Calculated properties

dielectric-dependent PBE0 gives amorphous Ga0.8Hf0.2O1.6 on monolayer WSe2 (remark: a learned potential made the glass; this method failed its lab check) a theoretical insulator gap of 5.075 eV.
r²SCAN+rVV10 gives amorphous Sb27As22Sn15Te36 (remark: a learned potential made the glass; its conductivities tend to be high) a Cahill-Pohl minimum thermal conductivity at 300 K of 0.28 W/(m K), a Cahill-Pohl minimum thermal conductivity at high temperature of 0.29 W/(m K), a longitudinal speed of sound of 2.47 km/s and a transverse speed of sound of 1.35 km/s.
r2SCAN predicts that orthorhombic Hf2ZrCo4Si4 in Immm has a bulk modulus of 187 GPa.
r²SCAN+U+rVV10 gives the monoclinic CrF4(310) surface in C2/c (F-terminated, with a half layer of F, F, a half layer of F, F, F, Cr2F, 2 F, a half layer of F, F, 2 Cr, 3 F, a half layer of F and F beneath, from the bulk band edges) a surface electron affinity of 8.07 eV.